DFT results

Calculations on tetragonal spinel copper(II) chromite (double counting: fixed, bands: pbesol, kelvin: 600) with PBEsol+DMFT at 600 K with a fixed double counting, paramagnetic yield a largest long-time local moment (z component, paramagnetic DMFT) of 2.90 μB and a largest equal-time local moment along one axis in DMFT of 3.05 μB.